First-principles data

According to DFT (r2SCAN), TcZn₄Zr [F4̄3m] has an energy of formation of -0.33 eV/atom.

According to DFT (r2SCAN), BaPd2GaAl2 [Cmcm] has an energy of formation of -0.71 eV/atom.

According to DFT (r2SCAN), La₂N₄VW [Pmmm] (3 + 3 superlattice) has an energy of formation of -1.27 eV/atom.

According to DFT (r2SCAN), AuMg₂Pd₃ [Cmmm] has an energy of formation of -0.61 eV/atom.

According to DFT (r2SCAN), CrF₈Sc₂ [C2/m] has an energy of formation of -3.81 eV/atom.

According to DFT (PBEsol), AgHf₁₆N₁₆Sc₇ [Fmmm] has an energy of formation of -1.48 eV/atom.

At the r²SCAN+rVV10 level, C₆H₉N₃O₂ [P2₁2₁2₁] shows an energy of formation of -0.33 eV/atom.

According to DFT (r2SCAN), Ti3CPN [P-3m1] has an energy of formation of -1.38 eV/atom.

At the DFT (r2SCAN) level, Mn₄O₇ [P1̄] shows an energy of formation of -2.03 eV/atom.

According to DFT (r2SCAN), GaMg₄Sr₅ [P4/mmm] has an energy of formation of -0.12 eV/atom.

At the vdW-DF3-opt2 level, CdGeLi₂S₄ [Pmn2₁] shows an energy of formation of -0.90 eV/atom.

According to DFT (PBEsol), Mn4HgO5 [I4/m] has an energy of formation of -1.04 eV/atom.

At the DFT (r2SCAN) level, the random-alloy phase of CuAgO [Pn3̄m] (remark: The cell didn't keep the structure that is given, since it was strained by 7%, so its values are those of a distorted form) shows an energy of formation of -0.33 eV/atom.

At the DFT (r2SCAN) level, CsCl-type sodium hydride shows an energy of formation of -0.13 eV/atom. As measured, NaH (NaCl type, Fm-3m) has a formation enthalpy of -56.6 kJ/mol (298 K).

At the DFT (r2SCAN) level, Au₂CuIn [P4/mmm] shows an energy of formation of -0.10 eV/atom.

At the DFT-LDA level, MgS₄SeZn₄ [R3m] shows an energy of formation of -0.95 eV/atom.